First-principles data

Q: What does r2SCAN+rVV10 give for Hf3Si2 (110) on CdP2 (100) (remark: this method failed a lab check: work of separation)?
A: The work of separation is 3.10 J/m².

Task: estimate the DFT (r2SCAN) result for wurtz-kesterite ZnCu2SiS4 (at a temperature of 300 K).
Answer: lattice thermal conductivity (a) 6.7 W/(m K), lattice thermal conductivity (b) 5.7 W/(m K) and lattice thermal conductivity (c) 6.2 W/(m K)

Q: What does r2SCAN+U give for VPO4Cl in #15?
A: The electron mass (at 2° from [101]) is 1.2 m_e, the electron mass (at 5° from [10−1]) is 18 m_e and the electron mass (along b) is 24 m_e.

Task: estimate the DFT (r2SCAN) result for PtIrSr6Ba2 in #225.
Answer: unscreened plasma energy of free electrons 2.58 eV, lowest plasmon 5.58 eV, plasmonic quality −ε1/ε2 at 633 nm 0.00, sunlight absorbed by an opaque piece 49 %, daylight through a 10 nm film 36 % and mean interband ε2 from 800 to 2500 nm 21

Q: What does r2SCAN with HSE06 band edges give for a H_i center in AlAgP2S6 in #43 (growth conditions giving the lowest defect formation energy)?
A: The formation energy with Fermi level at valence band top (charge +1) is -0.02 eV, the formation energy with Fermi level at valence band top (charge 0) is 2.03 eV and the formation energy with Fermi level at valence band top (charge -1) is 3.37 eV.

Task: estimate the r2SCAN+rVV10 with independent particles and HSE06's gap, at 589 nm result for Cs2Mg3Te4 in Ibam.
Answer: birefringence at 589 nm, if that lies below the direct gap 0.004 and refractive index at 589 nm, if that lies below the direct gap 2.30

Q: What does mBEEF give for the (001) facet of WSi in #129 (film 11.2 angstroms in thickness)?
A: The density of states within about 0.2 eV of the Fermi level is 0.789 states/eV per atom.

Q: What does DFT (r2SCAN) give for a-W0.62Al0.21Ti0.17 (remark: a learned potential made the glass)?
A: The density is 13.140 g/cm³, the mean coordination is 12.657, the mean bond length is 2.851 Å and the formation energy is 0.173 eV/atom.